| Crystal | Space group | Method | Remark | Result |
|---|---|---|---|---|
| B1 magnesium selenide | - | PBE | - | volume of the conventional unit cell (Z = 4) 166.7 Å³ |
| cubic trirubidium phosphate (Rb3PO4) | #198 | r2SCAN | - | unit-cell volume (Z = 4) 598.7 Å³ |
| monoclinic Pb2Sc2O5 | #12 | PBEsol | - | volume of the conventional unit cell (Z = 2) 275.6 Å³ |
| trigonal bismuth disulfide (BiS2) | #164 | PBE+D3(BJ) | doubtful: it relaxed to a cell whose proportions differ from the given one's by over 8% | volume of the unit cell (Z = 1) 68.51 Å³ |
| Mg2RhH2 | I4/mmm | r2SCAN | - | cell volume 114.9 Å³; number of atoms in the cell 10 |
| Ag7Cu3 | P4/mmm | r2SCAN | - | conventional cell volume 155.5 Å³; number of atoms in the cell 10; volume per atom 15.55 Å³ |
| Y3InSc4Te4 | I4mm | PBEsol | - | volume of the conventional unit cell (24 atoms) 591.7 Å³ |
| tetragonal MgIn8Sn2 | #123 | r2SCAN | - | volume of the conventional unit cell (11 atoms) 297.7 Å³ |
| trigonal YTiSbO6 | #149 | HSE06 | - | unit cell volume 111.9 Å³; number of atoms in the cell 9 |
| triclinic Mn2P3O10 | #2 | r2SCAN+U | - | unit cell volume 460.2 Å³; number of atoms in the cell 30; volume per atom 15.34 Å³ |
| monoclinic ordered Mg0.5Zn0.5PbP2O8 | #12 | r2SCAN | - | unit cell volume 573.1 Å³; number of atoms in the cell 48; volume per atom 11.94 Å³ |
| rhombohedral Lu2NS | #160 | HSE06 | - | unit cell volume (hexagonal axes) 198.0 Å³; number of atoms in the cell 12 |
| orthorhombic Ge2TaSe4 | #55 | r2SCAN+rVV10 | - | unit cell volume 706.2 Å³; number of atoms in the cell 28 |
| monoclinic Ag4Ga3 | #8 | PBEsol | - | volume of the unit cell 232.6 Å³; number of formula units Z 2; volume per atom 16.62 Å³ |
| monoclinic MoRuNi | #12 | r2SCAN | - | unit cell volume (12 atoms) 159.6 Å³ |
| monoclinic CsAg2CuS2 | #12 | r2SCAN+rVV10 | - | volume of the conventional unit cell (Z = 2) 339.4 Å³ |
| monoclinic ZrTiGe2N5 | #11 | r2SCAN | - | conventional cell volume (Z = 6) 644.8 Å³ |
| rhombohedral Sr3CuAg2As3 | #155 | r2SCAN | - | unit cell volume (hexagonal axes, 27 atoms) 658.2 Å³ |
| Sc2InGaN4 | Imm2 | HSE06 | - | unit cell volume (32 atoms) 445.4 Å³ |
| Hf5MnRh4 | P4/mmm | PBEsol | - | conventional cell volume 165.0 Å³; number of formula units Z 1; volume per atom 16.50 Å³ |
| triclinic Al3CrO6 | #2 | r2SCAN+U | - | unit cell volume (Z = 2) 176.2 Å³; volume per atom 8.810 Å³ |
| tetragonal RbK2ReO4 | #82 | r2SCAN | - | volume of the unit cell (Z = 2) 309.5 Å³; volume per atom 19.34 Å³ |
| zinc(II) selenide (ZnSe) | - | Stillinger-Weber (force field) | - | volume of the unit cell (Z = 4) 182.2 Å³ |
| orthorhombic MnCrGeO6 | #31 | r2SCAN+U | - | cell volume V 169.2 Å³; number of formula units Z 2 |
| monoclinic ordered Ge0.25Si0.75 | #6 | SevenNet-l3i5 (machine-learned potential) | - | unit cell volume (12 atoms) 254.2 Å³; volume per atom 21.18 Å³ |
| tetragonal TiRuO4 | #109 | r2SCAN | - | unit-cell volume (24 atoms) 253.0 Å³ |
| monoclinic Ti4NbMoSi2 | #6 | PBEsol | - | unit cell volume (8 atoms) 120.2 Å³; volume per atom 15.03 Å³ |
| olivine-type cadmium orthogermanate | #62 | AM05 | - | conventional cell volume (Z = 4) 385.6 Å³ |
| NaCaLaI6 | P312 | PET-OMat-S+D3(BJ) (machine-learned potential) | - | cell volume V 366.4 Å³; number of formula units Z 1; volume per atom 40.71 Å³ |
| triclinic KAgReBrCl5 | #1 | r2SCAN | - | unit cell volume (9 atoms) 262.4 Å³; volume per atom 29.16 Å³ |
| tetragonal Y5Al2Bi | #140 | r2SCAN | - | volume of the unit cell (Z = 4) 885.1 Å³; volume per atom 27.66 Å³ |
| orthorhombic Ba2GaSi5In2 | #38 | PBEsol | - | unit cell volume (20 atoms) 454.4 Å³ |